First-principles data

SnGeO4 in I41/a by rigid-ion Morse (force field) → conventional cell volume 261.2 Å³, number of formula units Z 4
HfWNbC3 in P3m1 by GGA-PBEsol → unit-cell volume (6 atoms) 66.41 Å³
FeNb2Ga2 in P4/mbm by r²SCAN → unit cell volume (Z = 2) 157.2 Å³
IrB2 in Pmmn by r²SCAN → volume of the conventional unit cell (Z = 2) 57.12 Å³
BaPd5Ge3 in Cmcm by r²SCAN → conventional cell volume (Z = 4) 677.2 Å³
LiNi2ZnH6 in R3 by r²SCAN → cell volume (hexagonal axes) 206.4 Å³, number of formula units Z 3
KEuAu2As2 in P-3m1 by GGA-PBEsol → unit-cell volume 148.4 Å³, number of atoms in the cell 6, volume per atom 24.73 Å³
LiMg14Hf in Amm2 by GGA-PBEsol → volume of the unit cell (32 atoms) 705.9 Å³, volume per atom 22.06 Å³
V8NiPd2Pt in C2/m by r²SCAN → unit cell volume (24 atoms) 321.9 Å³
Sc3Mg6Ag in P21/m by r²SCAN → volume of the conventional unit cell (20 atoms) 441.2 Å³
trigonal Te in P3121 by PBE+D3(BJ) → unit-cell volume (3 atoms) 95.34 Å³
YRuGa3 in Pm-3m by r²SCAN → cell volume 260.6 Å³, number of atoms in the cell 15
Fe3GaP in Pm-3m by PET-OMat-S (machine-learned potential) → volume of the unit cell (5 atoms) 72.30 Å³
BaCaTe4 in P4/nbm by r²SCAN → unit cell volume 424.6 Å³, number of formula units Z 2
ScAg2BiS4 in P2/m by GGA-PBEsol → volume of the unit cell 159.7 Å³, number of atoms in the cell 8
CuGaBTe4 in I-4 by MACE-MPA-0 (machine-learned potential) → unit cell volume (14 atoms) 374.1 Å³